According to GGA-PBEsol, rutile WO2 (space group P42/mnm) has an electronic DOS in a window of about ±0.2 eV centered on the Fermi energy of 0.266 states/eV per atom, a G_VRH of 157.0 GPa, a Young's modulus (Voigt–Reuss–Hill average) of 403.7 GPa, an elastic constant C11 of 456.5 GPa, an elastic constant C12 of 348.5 GPa and an elastic constant C13 of 170.6 GPa.
According to rVV10, trigonal S5 Sn3 Te1 (space group P3m1) has an electronic DOS in a window of about ±0.2 eV centered on the Fermi energy of 0.240 states/eV per atom, a G_VRH of 15.56 GPa, a Young's modulus (Voigt–Reuss–Hill average) of 40.54 GPa, an elastic constant C11 of 88.37 GPa, an elastic constant C12 of 34.16 GPa and an elastic constant C13 of 18.48 GPa.
At the HSE level, tetragonal Mo2 Nb3 Ru1 (space group P4/mmm) (at the lattice parameters of V3Mo2Ru) shows an electronic DOS in a window of about ±0.2 eV centered on the Fermi energy of 0.477 states/eV per atom.
According to r²SCAN-L, trigonal Re3 Se4 Te2 (space group P-3m1) has an electronic DOS in a window of about ±0.2 eV centered on the Fermi energy of 0.792 states/eV per atom.